Computed values

crystal & symmetry & case & observed & method & result \\
\hline
TiMo₂Te₆ & C2/m & - & - & r2SCAN+rVV10 & ε″ (interband, 3 eV) 15; ε″ (interband, 5 eV) 8.0 \\
Mg5ZnO6 & C2/m & N on O's site, site 4i at 0.25 0 0.75 & - & r2SCAN with HSE06 band edges & zero-phonon line for electron capture in charge state 0 3.36 eV; lattice relaxation energy for electron capture by the 0 charge state 1.15 eV; avg. phonon energy (e⁻ capture at q = 0) 69 meV; lower limit of the Huang-Rhys parameter for electron capture at q = 0 16.7; E_em (radiative e⁻ capture, initial charge 0) 2.21 eV \\
tin monoxide & Pca2₁ & - & SnO (P4/nmm): bulk modulus 35 GPa; SnO (tetragonal, P4/nmm): density 6.446 g/cm³ (273 K) & r2SCAN+rVV10 & elastic shear modulus 17.4 GPa; E-modulus 40.3 GPa; Poisson's ratio σ 0.16; density 5.88 g cm⁻³; B 19.4 GPa; universal anisotropy index (5G_V/G_R + K_V/K_R − 6) 1.2 \\
CrTiNbO₆ & P4₂nm & - & - & r2SCAN+U & volume per atom 10.7 Å^3/atom \\